Simulation summary

TbInTa₂O₈ (P2)
functional: GGA-PBEsol
remark: 4f moments left out
net moment: 0.00 μB/formula unit

Mn₆Al₅Si₆ (I4mm)
functional: r2SCAN+rVV10
net moment: 0.96 μB/formula unit